Computed values

vdW-DF-cx run on ordered RbNaCdTe₀.₅Se₁.₅ [Pm] finished: unit cell volume = 314.7 Å³, number of atoms in the cell = 10
r2SCAN+rVV10 run on K2PaBr2Cl4 [I4/mmm] finished: unit cell volume (18 atoms) = 570.2 Å³
vdW-DF2 run on Lu₂Te₃ (lutetium telluride) [P2₁/m] finished: unit cell volume (Z = 2) = 368.2 Å³
PET-MAD-S 1.6 (machine-learned potential) run on Nb3AlN [Cmcm] finished: unit cell volume (20 atoms) = 292.2 Å³, volume per atom = 14.61 Å³
r2SCAN meta-GGA run on MoAs₂S [P-1] finished: unit cell volume = 326.4 Å³, number of atoms in the cell = 16
r2SCAN meta-GGA run on CaCO2(SO4) [C2] finished: unit cell volume (Z = 2) = 269.3 Å³
revPBE+D3 run on YbP (ytterbium phosphide) [Fm-3m] finished: unit cell volume = 166.0 Å³, number of formula units Z = 4, volume per atom = 20.75 Å³
r2SCAN+rVV10 run on Ba3OsN3 [P63/m] finished: unit cell volume = 320.6 Å³, number of formula units Z = 2
r2SCAN meta-GGA run on K₂CuTaS₄ (potassium copper tantalum sulfide) [Fddd] finished: unit cell volume = 1699 Å³, number of atoms in the cell = 64
r2SCAN meta-GGA run on Al₅BN₆ [P3m1] finished: unit cell volume = 116.4 Å³, number of atoms in the cell = 12
DFT-LDA run on Ba₂V₂Te₂O₁₁ [P2₁/m] finished: unit cell volume = 515.4 Å³, number of formula units Z = 2
r2SCAN meta-GGA run on Dy₃GaTe₂ (dysprosium gallium telluride) [Immm] finished: unit cell volume (Z = 2) = 336.7 Å³, volume per atom = 28.06 Å³
SevenNet-l3i5 (machine-learned potential) run on Ta₄CN₃ [Pm-3m] finished: unit cell volume = 86.92 Å³, number of atoms in the cell = 8
PET-MAD-S 1.6 (machine-learned potential) run on ScBP₂ [C2/m] finished: unit cell volume (16 atoms) = 236.5 Å³
PET-OMAD-S (machine-learned potential) run on SnSe [Pm-3m] finished: unit cell volume (Z = 1) = 46.84 Å³
r2SCAN+rVV10 run on AcI (actinium iodide) [P6₃/mmc] finished: unit cell volume (4 atoms) = 147.6 Å³
r2SCAN meta-GGA run on ScHf2GeSi2 [Cmcm] finished: unit cell volume (Z = 4) = 420.2 Å³
PET-OMat-S (machine-learned potential) run on Ti-Ta-Co compound Ti₅TaCo₆ [Cmmm] finished: unit cell volume (24 atoms) = 324.5 Å³, volume per atom = 13.52 Å³
r2SCAN meta-GGA run on Ag3VO4 [I-42m] finished: unit cell volume (16 atoms) = 242.7 Å³
optPBE-vdW run on Ce-Pt compound CePt₄ [I4/mmm] finished: unit cell volume = 190.7 Å³, number of formula units Z = 2
r2SCAN+D3(BJ) run on ordered Hg₀.₅Zn₀.₅SnO₂ [P4/nmm] finished: unit cell volume = 241.4 Å³, number of atoms in the cell = 16, volume per atom = 15.09 Å³
DFT (PBEsol) run on Ca2Cu2Zn [Immm] finished: unit cell volume = 200.6 Å³, number of atoms in the cell = 10, volume per atom = 20.06 Å³
r2SCAN+SOC run on Sr2Mg2PdPtSi4 [C222] finished: unit cell volume (Z = 2) = 390.9 Å³
HSE06 hybrid DFT run on La2ReO5 [I4/m] finished: unit cell volume (Z = 4) = 478.7 Å³